First-principles data

Ge4NdRh6 (P-6m2, #187) / SevenNet-0 (machine-learned potential) / unit cell volume 176.6 Å³ / number of formula units Z 1
Li (I4/mmm) / HSE06 hybrid DFT / unit cell volume 41.44 Å³ / number of atoms in the cell 2
In2Ga2P2SbAs (Cm) / r2SCAN meta-GGA / unit-cell volume (32 atoms) 819.9 Å³
LiP3Si2 (Imm2, #44) / optB86b-vdW / conventional cell volume 228.3 Å³ / number of atoms in the cell 12
Cl5KPu (C2/c, #15) / r²SCAN+rVV10 / unit cell volume (28 atoms) 835.5 Å³
AlB2-type B2Be / r2SCAN meta-GGA / cell volume V 21.39 Å³ / number of atoms in the cell 3
Ta3W2 (R-3m) / DFT-LDA / conventional cell volume (hexagonal axes, 15 atoms) 247.1 Å³
Ba2O6TiZr (Fm-3m, #225) / r2SCAN meta-GGA / unit cell volume 550.5 Å³ / number of formula units Z 4